Calculated properties

hexagonal YPdGa [#189], (0001) plane strained biaxially by -0.8% by CHGNet 0.3.0 (machine-learned potential) => cell volume per atom 20 Å3/atom